Calculated properties

According to bond-order (force field), ordered Cd₀.₂₅Zn₀.₇₅Te (Amm2) has a unit cell volume of 463.6 Å³, a number of atoms in the cell of 16 and a volume per atom of 28.97 Å³.

According to MS0, Hf₃Zr₃RuSb₂ (P-62m) has a unit cell volume (Z = 1) of 189.2 Å³.

According to r2SCAN meta-GGA, GaAlN₂ (Pmc2₁) has a unit cell volume of 87.12 Å³ and a number of formula units Z of 2.

At the r2SCAN meta-GGA level, HfNb₂Au (P4/mmm) shows a unit cell volume of 74.97 Å³, a number of atoms in the cell of 4 and a volume per atom of 18.74 Å³.